DFT results

Task: estimate the SevenNet-0 (machine-learned potential) result for tin carbide (SnC) (#186).
Answer: cell volume 131.4 Å³ and number of atoms in the cell 8

Task: estimate the DFT (r2SCAN) result for Nb2CSn MAX phase (#194).
Answer: cell volume 127.3 Å³ and number of formula units Z 2

Q: What does hybrid DFT (HSE06) give for Zr3Y2O9 (#1)?
A: The cell volume (Z = 2) is 349.2 Å³.

Q: What does DFT (PBEsol) give for CdAg2GeSSe3 (#8)?
A: The cell volume is 396.5 Å³, the number of formula units Z is 2 and the volume per atom is 24.78 Å³.

Task: estimate the PBE+D3(BJ) result for AuTeI (P21/c).
Answer: cell volume (12 atoms) 381.7 Å³

Q: What does DFT (r2SCAN) give for BiGaP2O8 (#5)?
A: The cell volume is 362.4 Å³, the number of atoms in the cell is 24 and the volume per atom is 15.10 Å³.

Q: What does SevenNet-l3i5 (machine-learned potential) give for Zn3Cs2N2Te (#191)?
A: The cell volume (8 atoms) is 234.3 Å³ and the volume per atom is 29.29 Å³.

Q: What does HSE06+D3 give for Ga6Se5S4 (Pmmn)?
A: The cell volume (30 atoms) is 696.3 Å³.

Task: estimate the DFT (r2SCAN) result for Re2Cs3SF10 (#139).
Answer: cell volume (Z = 2) 689.6 Å³

Q: What does OFR2 give for Cu2BaSi (#194)?
A: The cell volume is 165.6 Å³ and the number of atoms in the cell is 8.

Q: What does PET-MAD-S 1.6 (machine-learned potential) give for ZrHfGe4Si2O16 (#12)?
A: The cell volume is 467.0 Å³ and the number of formula units Z is 2.

Task: estimate the r²SCAN+rVV10 result for Sn2InMnTe2 (#164).
Answer: cell volume (12 atoms) 406.6 Å³

Q: What does DFT (r2SCAN) give for NiCoTi2 (#123)?
A: The cell volume is 53.40 Å³ and the number of atoms in the cell is 4.

Task: estimate the r²SCAN+rVV10 result for Sc6Ge7Br14Cl18 (#143).
Answer: cell volume (Z = 1) 1305 Å³

Task: estimate the r²SCAN+D3(BJ)+SOC result for AgY5 (#123).
Answer: cell volume 178.1 Å³ and number of atoms in the cell 6

Task: estimate the r²SCAN+rVV10 result for BiRhSe2S (Pnma).
Answer: cell volume 445.2 Å³ and number of atoms in the cell 20